Simulation summary

formula	space group	method	interband part of Im ε(ω) at a photon energy of 3 eV	interband part of Im ε(ω) at a photon energy of 5 eV
V₄C₂AsS	P6̄m2	r²SCAN	9.3	15
Hf₂Hg	I4/mmm	r²SCAN	21	8.1